Simulation summary

[r²SCAN] Au1 Cu2 Pd5 [I4/mmm, tetragonal]: formation energy = -0.07 eV per atom
[HSE] As1 In2 P1 [P-3m1, trigonal], P-3m1 configuration, 12% heteroatomic pairs (remark: doubtful: it includes the strain energy of another functional's geometry): formation energy = 0.00 eV per atom
[r²SCAN] Ca1 S3 V2 [R-3c, rhombohedral]: formation energy = -1.56 eV per atom
[SevenNet-0 (machine-learned potential)] Ag4Ga4Se7S [P1]: formation energy = -0.47 eV per atom
[GGA-PBEsol] Al1 Ca1 Cu1 Li1 [F-43m, cubic]: formation energy = -0.13 eV per atom
[optB86b-vdW] C1 N4 Ti5 [R-3m, rhombohedral]: formation energy = -1.77 eV per atom
[vdW-DF-cx] B1 N2 Sc1 [P3m1, trigonal] (remark: doubtful: it includes the strain energy of another functional's geometry): formation energy = -1.07 eV per atom
[r²SCAN+rVV10] N2 P1 Sr8 [C2/m, monoclinic]: formation energy = -0.56 eV per atom